DFT results

crystal, space group, system, theory, result
RbTcBr5, "C2/c, No. 15", -, r2SCAN+rVV10, calculated band-gap energy 0.85 eV
Ti6SiSn2, "P-62m, No. 189", -, DFT-PBEsol, elastic stiffness c33 156.8 GPa; elastic stiffness c44 77.33 GPa; ν_VRH 0.285; isotropic aggregate VP 5.963 km/s; polycrystalline transverse sound velocity 3.271 km/s; Debye temperature ΘD from the average sound velocity 418.5 K
HfTaTeSSe2, "Pm, No. 6", "biaxial ε∥ = +1.2%, (001) plane", rVV10, average volume per atom 25.1 Å^3/atom
Ac2CdMnO6, C2/m, -, r2SCAN+U, "number of 4d electrons per cadmium atom in filled states 9.9; cadmium 4d band centre (filled states only, valence band top at zero) -6.68 eV; number of 3d electrons per manganese atom in filled states 4.8; manganese 3d band centre (filled states only, valence band top at zero) -3.47 eV; number of 6d electrons per actinium atom in filled states 1.1; actinium 6d band centre (filled states only, valence band top at zero) -2.45 eV"
CaMgAu2Ga, I-4m2, -, DFT-HSE06, density of electronic states g(E) within roughly 0.2 eV on either side of the Fermi level 0.433 states/eV per atom
Mg2Zn4TeSSe4, "C2/m, No. 12", -, DFT-HSE06, heat of formation -0.77 eV/atom
SrRu2Ge2, "I4/mmm, No. 139", -, DFT-PBEsol, heat of formation -0.49 eV/atom
Na2LiIBr6, P1, -, r2SCAN+rVV10, E_hull 80 meV per atom; atomization energy per atom 2.43 eV/atom; D_calc 3.52 g/cm³; SOC-corrected formation energy -1.004 eV/atom
CsAgRuCl6, "C2, No. 5", -, DFT-HSE06, calculated band-gap energy 1.54 eV
Y2Mg3, "P4/mmm, No. 123", -, DFT-r2SCAN, width of the photon-energy range with hyperbolic dispersion 0.00 eV; mean imaginary part of the interband dielectric function from 800 to 2500 nm 40
Ce3PtZrO9, Fmmm, -, DFT-HSE06, calculated band-gap energy 1.89 eV
C10H10LiNO3, "C2, No. 5", -, r2SCAN+rVV10, bulk modulus B 15 GPa